DFT results

AgCuAl₂S₄ in I4̄2m, #121; HSE06; unit cell volume: 318.0 Å³; number of formula units Z: 2
AlSb; PBEsol; unit cell volume (Z = 4): 232.9 Å³
ScIn2N3 in Imm2; PBEsol; unit cell volume (Z = 2): 180.8 Å³
Y₄HfZrN₆ in C2/m, #12; r2SCAN; unit cell volume: 324.2 Å³; number of formula units Z: 2
CdMgTe₂ in P3m1, #156; MACE-MPA-0+D3(BJ) (machine-learned potential); unit cell volume: 136.9 Å³; number of atoms in the cell: 4; volume per atom: 34.22 Å³
TaP in Fm3̄m, #225; r2SCAN; unit cell volume (Z = 4): 128.3 Å³
Y4Ga2Al in R-3m; HSE06; unit cell volume (hexagonal axes, Z = 3): 536.6 Å³
YGaV2O8 in I-4; SevenNet-0 (machine-learned potential); unit cell volume (Z = 2): 270.2 Å³
spinel TiS₂; GFN1-xTB (tight binding); unit cell volume: 901.7 Å³; number of atoms in the cell: 48; volume per atom: 18.79 Å³
Sn₃ZnS₄ in R3̄m, #166; HSE06; unit cell volume (hexagonal axes): 537.6 Å³; number of formula units Z: 3
HfZr₄Au in P4/mmm, #123; r2SCAN; unit cell volume: 132.3 Å³; number of atoms in the cell: 6
Ca₆MgCd₃Al₂ in I4mm, #107; PBEsol; unit cell volume: 636.9 Å³; number of formula units Z: 2